Calculated properties

crystal; symmetry; theory; constant-volume heat capacity (Cv, 50 K) [J/(mol K)]; constant-volume heat capacity (Cv, 100 K) [J/(mol K)]; constant-volume heat capacity (Cv, 200 K) [J/(mol K)]; constant-volume heat capacity (Cv, 298 K) [J/(mol K)]; constant-volume heat capacity (Cv, 600 K) [J/(mol K)]; constant-volume heat capacity (Cv, 1000 K) [J/(mol K)]
HfSnO4; I4_1md, No. 109; r2SCAN; 16.8; 46.2; 89.4; 113.4; 138.6; 145.2